Simulation summary

| crystal | space group | functional | result |
|---|---|---|---|
| cubic Cu3Au(110)/GdFeO3-type SrRuO3(010) | - | r2SCAN+rVV10 | work of separation W_sep 2.42 J m-2; shortest nearest-neighbour distance across the interface 1.91 Å; work function of the film minus that of the substrate -0.365 eV |
| tetragonal Al3IrRh2 | P4/mmm | r²SCAN | interband imaginary permittivity ε″ at 3 eV 12; interband imaginary permittivity ε″ at 5 eV 5.9 |